KCaP3O9 in P-6c2, holes by r2SCAN + spin-orbit coupling -> thermoelectric power (TEP) at room temperature with doping of 1e+18 per cubic centimetre 722 μV K⁻¹, thermoelectric power (TEP) at room temperature with doping of 1e+19 per cubic centimetre 524 μV K⁻¹, thermoelectric power (TEP) at room temperature with doping of 1e+20 per cubic centimetre 326 μV K⁻¹, thermoelectric power (TEP) at room temperature with doping of 1e+21 per cubic centimetre 131 μV K⁻¹
Cs1 Ru1 Se2 in #15 by r2SCAN+rVV10 -> hole effective mass mh* at 6° to the [101] axis 1.2 m_e, hole effective mass mh* at 14° to the [10−1] axis 1.6 m_e, hole mass along the b-axis 2.9 m_e